DFT results

pyrite-type CdSe2 [Pa-3] was studied in r2SCANh, where its volume of the conventional unit cell (12 atoms) equals 296.0 Å³ and its volume per atom equals 24.67 Å³.

Ta4Mo3 [I4/mmm] was studied in EAM (force field), where its volume of the conventional unit cell equals 236.7 Å³ and its number of atoms in the cell equals 14.

NaVAs2O7 [C2] was studied in PBE+U, where its volume of the conventional unit cell (22 atoms) equals 284.5 Å³ and its volume per atom equals 12.93 Å³.

SnN2 [Pa-3, #205] was studied in MACE-MPA-0 (machine-learned potential), where its volume of the conventional unit cell equals 145.0 Å³ and its number of formula units Z equals 4.

Ca5(BO3)3F [Cm, #8] was studied in r2SCAN, where its volume of the conventional unit cell equals 452.2 Å³ and its number of formula units Z equals 2.

VMoO5 [I4mm, #107] was studied in vdW-DF-C09, where its volume of the conventional unit cell equals 228.9 Å³ and its number of formula units Z equals 2.

Within r2SCAN, LiCuO2 [Pmmn, #59] is found to have a volume of the conventional unit cell of 68.00 Å³, a number of formula units Z of 2 and a volume per atom of 8.500 Å³.

TiTaMoSi6 [P2] was studied in PET-MAD-S 1.6 (machine-learned potential), where its volume of the conventional unit cell (Z = 1) equals 123.5 Å³.

ZrN [P63/mmc, #194] was studied in PET-OMat-S (machine-learned potential), where its volume of the conventional unit cell (Z = 2) equals 48.60 Å³ and its volume per atom equals 12.15 Å³.

La2Ti2O7 [C2/m, #12] was studied in r2SCAN, where its volume of the conventional unit cell equals 363.2 Å³ and its number of atoms in the cell equals 22.

Within MEAM (force field), CoFe [Cm, #8] is found to have a volume of the conventional unit cell of 138.2 Å³, a number of formula units Z of 6 and a volume per atom of 11.52 Å³.

Within r2SCAN, Ag6Al [C2/m, #12] is found to have a volume of the conventional unit cell (Z = 2) of 237.0 Å³ and a volume per atom of 16.93 Å³.